Calculated properties

ytterbium oxyselenide (P$\bar{3}$m1)
functional: HSE06
cell volume: 80.43 Å³
number of formula units Z: 1